DFT results

When Ba2CoO3 [Immm] is calculated with LDA (remark: doubtful), the highest spin moment of any atom is 1.347 Bohr magnetons. When BrMnS₂Sb [C2/m] ((001)-plane biaxial strain: -3%, cell clamped out of plane) is calculated with PBEsol, the highest spin moment of any atom is 4.272 Bohr magnetons, the strain energy per atom is 16.45 meV per atom and the mean biaxial stress (tension positive) is -4.201 GPa. We ran PBEsol on the (010) surface of SrFeO2Cl [C2/m] (7.8 Å film) (remark: not the ground state) and found that its highest spin moment of any atom is 3.414 Bohr magnetons. We ran LDA+U on ZnCrO2 [Cmmm] and found that its highest spin moment of any atom is 3.586 Bohr magnetons.